Computed values

Q: What does r²SCAN+rVV10 give for AuIn5Se8 (P-42m) (remark: has imaginary modes; without LO-TO splitting)?
A: The ω_max(Γ) is 233 cm-1.

Task: estimate the r2SCAN result for NbCo2Zn (Fm-3m) (remark: without LO-TO splitting).
Answer: ω_max(Γ) 234 cm-1

Q: What does SevenNet-l3i5 (machine-learned potential) give for BaCaMo2O8 (I-4) (remark: without LO-TO splitting)?
A: The ω_max(Γ) is 854 cm-1.

Task: estimate the MACE-MPA-0 (machine-learned potential) result for Cu3AsS3Se (Cm) (remark: without LO-TO splitting).
Answer: ω_max(Γ) 279 cm-1

Task: estimate the GFN1-xTB (tight binding) result for InGa2Al3P6 (P3m1) (remark: without LO-TO splitting).
Answer: ω_max(Γ) 399 cm-1

Task: estimate the PET-OMAD-S (machine-learned potential) result for IrGa2 (Fm-3m) (remark: without LO-TO splitting).
Answer: ω_max(Γ) 183 cm-1

Q: What does r²SCAN+U give for MgVP4O12 (C2/c) (remark: without LO-TO splitting)?
A: The ω_max(Γ) is 1346 cm-1.

Task: estimate the r2SCAN result for BaLa (Cmmm) (remark: without LO-TO splitting).
Answer: ω_max(Γ) 75 cm-1

Q: What does PBEsol give for ZrCu2In (Fm-3m) (at 2 GPa) (remark: without LO-TO splitting)?
A: The ω_max(Γ) is 199 cm-1.

Q: What does MACE-MPA-0 (machine-learned potential) give for Ga5Te6 (C2/m) (remark: without LO-TO splitting)?
A: The ω_max(Γ) is 158 cm-1.

Q: What does r2SCAN give for Zn2SiO4 (Pbca) (remark: without LO-TO splitting)?
A: The ω_max(Γ) is 980 cm-1.

Q: What does r2SCAN give for CsRbTe2 (Pmc2_1) (+1% biaxial strain in the (001) plane) (remark: without LO-TO splitting)?
A: The ω_max(Γ) is 168 cm-1.